Calculated properties

Y2RuCu in Fm-3m, #225 by DFT (r2SCAN) → Im ε_inter at ħω = 0.5 eV 15, Im ε_inter at ħω = 0.75 eV 40, Im ε_inter at ħω = 1 eV 43, Im ε_inter at ħω = 1.25 eV 26, Im ε_inter at ħω = 1.5 eV 20, Im ε_inter at ħω = 2 eV 15
FeSi2 in C2/m, #12 by DFT (r2SCAN) → elastic constant C11 416 GPa, elastic constant C12 128 GPa, elastic constant C13 108 GPa, elastic constant C23 113 GPa, elastic constant C33 318 GPa